Simulation summary

compound & symmetry & system & method & remark & result \\
\hline
Ba2ThZrO6 & C2/m & - & r²SCAN & - & formation energy per atom -3.59 eV/atom \\
Hf2PtCu & Fm-3m & - & r²SCAN & - & formation energy per atom -0.58 eV/atom \\
YScIn2N4 & R-3m & - & PBEsol & - & static dielectric constant 44.2 \\
SiTe & R3m & - & optB88-vdW & - & density 4.91 g/cc \\
WOSCl6 & C2 & - & r²SCAN & - & formation energy per atom -0.98 eV/atom \\
RbTlPb2F6 & Pmc21 & - & r²SCAN+rVV10 & - & modulus of rigidity 9 GPa; Young's modulus E 24 GPa \\
Al4SbAs3 & I-42m & - & PBE & - & effective mass of electrons 0.15 mₑ \\
Co5Pd & P4/mmm & double counting: fixed, kelvin: 600 & PBEsol+DMFT at 600 K with a fixed double counting, paramagnetic & - & calculated paramagnetic-phase band gap from dynamical mean-field theory 0.0 eV; DFT+DMFT mass enhancement factor 3.9; DMFT Sommerfeld coefficient C_el/T per formula unit 216.8 mJ/(mol K²); largest PM-state long-lived site magnetic moment along one axis calculated with DMFT 1.4 μB; largest instantaneous local magnetic moment along one axis from DMFT 1.83 μB \\
double perovskite Ba2CdTeO6 & - & - & r²SCAN & - & highest hole effective mass in any crystal direction 2.50 mₑ; VB1–VB2 splitting at the VBM 0.00 eV; closest approach in energy of the next band to the lowest conduction band in the vicinity of the CBM 3.56 eV; smallest energy separation to the next band among states near the valence band maximum 0.00 eV; abs(E_c↑ − E_c↓) 0.00 eV; absolute VBM offset between spin channels 0.00 eV \\
D0a NbNi3 & - & - & r²SCAN & - & density 9.28 g/cc; E_coh per atom 5.38 eV/atom; density of states at the Fermi level 0.63 per eV per atom \\
Al4PAsSb2 & I-42m & - & PET-OMat-S+D3(BJ) (machine-learned potential) & - & B_0 66 GPa \\
B2 RhAl & Pm-3m & constrained to the RhGa lattice & optB88-vdW & without LO-TO splitting & highest Γ-point phonon frequency 230 cm^-1 \\
Ba4TiGe3O12 & P1 & - & HSE06 & - & formation energy per atom -2.56 eV/atom \\
NaGdCuI5 & C2 & - & r²SCAN & - & site magnetic moment (max.) 7.00 μB; spontaneous magnetization 0.27 T; ferromagnetic stabilization energy relative to the lowest competing magnetic order 0.0 meV per magnetic atom \\
ordered Al0.5Ga0.5N & P-4m2 & - & PBEsol & - & lowest optical-branch frequency at the BZ center (negative for an imaginary mode) 161.0 cm^-1; isotropic average of the lattice thermal conductivity tensor at 300 K 104.5 W m⁻¹ K⁻¹; lattice contribution to the thermal conductivity normal to the c axis at 300 K 121.6 W m⁻¹ K⁻¹; c-axis lattice thermal conductivity at 300 K 70.21 W m⁻¹ K⁻¹; direction-averaged lattice contribution to the thermal conductivity at 300 K with every element isotopically pure 112.1 W m⁻¹ K⁻¹ \\
Pd2CuIn & P-6m2 & constrained to the Ag2CuIn lattice & PBEsol & doubtful & mean density of states in a window of roughly ±0.2 eV centred on E_F 0.501 states/eV per atom \\
Ca2AgSi (010) & Amm2 & 3.9 Å thick layer & LDA & - & calculated electronic band gap 0.00 eV \\
LuOsB4 & Pbam & - & r²SCAN & - & density 11.44 g/cc; energy relative to the most stable decomposition products 4 meV atom⁻¹; E_coh per atom 6.84 eV/atom; density of states at the Fermi level 0.14 per eV per atom \\
Zn5HgTe6 & P3m1 & - & LDA & - & m_h* (harmonic average over directions) 0.192 mₑ \\
NiZn3 & Fm-3m & - & r²SCAN & - & density 8.41 g/cc; E_coh per atom 2.40 eV/atom; density of states at the Fermi level 0.31 per eV per atom \\
Li3Rh & P6/mmm & - & r²SCAN+D4 & - & formation energy per atom -0.02 eV/atom \\
O3-NaScO2 & R-3m & at p = 2 GPa & PET-OMat-S (machine-learned potential) & doubtful & isotropic average of the lattice thermal conductivity tensor at 300 K 11.44 W m⁻¹ K⁻¹; lattice contribution to the thermal conductivity normal to the c axis at 300 K 14.33 W m⁻¹ K⁻¹; c-axis lattice thermal conductivity at 300 K 5.651 W m⁻¹ K⁻¹; direction-averaged lattice contribution to the thermal conductivity at 300 K with every element isotopically pure 11.44 W m⁻¹ K⁻¹ \\
YScInN3 & I4mm & - & PET-MAD-S 1.6 (machine-learned potential) & - & V/N 13.0 Å3/atom \\
Ni2CuBe3 & P6/mmm & - & r²SCAN & - & modulus of rigidity 87 GPa; Young's modulus E 221 GPa \\